First-principles data

GeSnTe2, two-dimensional crystal, 0°-stacked bilayer with Sn directly above non-interfacial Te by PBEsol => mean density of states in a window of roughly ±0.2 eV centred on EF 0.230 states/eV per atom
MoTi2Zn2Zr (Cmmm, #65), under uniaxial strain of +1.5% in the [001] direction by HSE12s => mean density of states in a window of roughly ±0.2 eV centred on EF 0.752 states/eV per atom, E_strained − E_unstrained 1.348 meV/atom, uniaxial tensile stress (negative in compression) 1.416 GPa